First-principles data

Pd7PtGe4Si4 (space group #6) / GGA-PBEsol / volume of the unit cell (Z = 1): 243.8 Å³ / volume per atom: 15.24 Å³
Zr3Li3Cu2 (space group P-62m) / HSE06 / unit cell volume: 149.5 Å³ / number of atoms in the cell: 8
BAlNP (space group #26) / MACE-MPA-0 (machine-learned potential) / unit cell volume (8 atoms): 95.90 Å³
V2Os (space group #164) / LDA / volume of the conventional unit cell (Z = 2): 77.56 Å³ / volume per atom: 12.93 Å³
Mg2GaSi (space group Amm2) / r²SCAN-L / volume of the unit cell (Z = 2): 151.2 Å³
GdAgGe (space group #189) / revPBE+D3 / unit-cell volume: 181.3 Å³ / number of atoms in the cell: 9
K5NaMnCl8 (space group #71) / PET-OMat-S (machine-learned potential) / unit-cell volume: 946.3 Å³ / number of formula units Z: 2
Li2ScAg2 (space group C2/m) / PET-OMAD-S (machine-learned potential) / unit cell volume (10 atoms): 168.1 Å³ / volume per atom: 16.81 Å³
AcBeSi (space group P63/mmc) / r²SCAN / volume of the unit cell: 134.5 Å³ / number of formula units Z: 2
CdSiN2 (space group #122) / HSE06 / unit cell volume: 188.0 Å³ / number of atoms in the cell: 16 / volume per atom: 11.75 Å³
K2PtCl6-type Rb2WCl6 / GGA-PBEsol / cell volume V (Z = 4): 953.7 Å³
Hf3BeBN2 (space group R3m) / r²SCAN / volume of the conventional unit cell (hexagonal axes): 238.3 Å³ / number of atoms in the cell: 21 / volume per atom: 11.35 Å³
BeCu2ZrS4 (space group #121) / B3LYP / unit-cell volume: 310.8 Å³ / number of atoms in the cell: 16
CaGaAlS4 (space group #125) / r²SCAN / volume of the unit cell (14 atoms): 309.6 Å³
ordered Ga0.5Al0.5As0.5P1.5 (space group #156) / r²SCAN / unit cell volume (6 atoms): 125.9 Å³
CuMnTeO6 (space group #5) / r²SCAN+U / unit cell volume (Z = 2): 193.3 Å³
YCo2NiSn2 (space group #189) / GGA-PBE / volume of the conventional unit cell (18 atoms): 312.7 Å³
BaCu2Ga (space group #166) / optB86b-vdW / unit cell volume (hexagonal axes, Z = 3): 266.5 Å³
Cu2GeS3 (space group #44) / PET-OMAD-S (machine-learned potential) / unit cell volume: 215.1 Å³ / number of formula units Z: 2
MgCdSSe (space group P3m1) / r²SCAN / conventional cell volume: 102.8 Å³ / number of formula units Z: 1 / volume per atom: 25.70 Å³
ordered SeIBr0.75Cl0.25 (space group #1) / rVV10 / volume of the conventional unit cell (12 atoms): 433.4 Å³
paolovite (Pd2Sn) / r²SCAN / volume of the conventional unit cell (Z = 4): 201.6 Å³ / volume per atom: 16.80 Å³
L11 PtCu (space group R-3m) / r²SCAN / unit-cell volume (hexagonal axes): 81.60 Å³ / number of atoms in the cell: 6
MnHgSe2 (space group R3m) / MACE-MPA-0 (machine-learned potential) (remark: not the ground state) / volume of the unit cell (hexagonal axes, 12 atoms): 342.0 Å³